[DFT-PBEsol] hexagonal Zr6PdSi2 (No. 189): volume of the unit cell (9 atoms) = 174.3 Å³
[rev-vdW-DF2] monoclinic ZrTiSe4 (No. 10): unit cell volume = 139.3 Å³, number of atoms in the cell = 6, volume per atom = 23.22 Å³